DFT results

FeSn (0001)/AlGaN2 (010) [wurtzite (10-10)] stack by r²SCAN+rVV10 with HSE06 band edges (remark: this method failed a lab check: a barrier's change between two metals on one substrate) => Schottky barrier to the conduction band 2.13 eV, Schottky barrier to the valence band 2.25 eV
lanthanum terbium chromium oxide LaTb3Cr4O12 (space group #6) by r²SCAN+U => mean atoms-in-molecules (AIM) basin volume for La 16.7 Å3, mean atoms-in-molecules (AIM) basin volume for Tb 13.3 Å3, mean atoms-in-molecules (AIM) basin volume for Cr 7.4 Å3, mean atoms-in-molecules (AIM) basin volume for O 11.5 Å3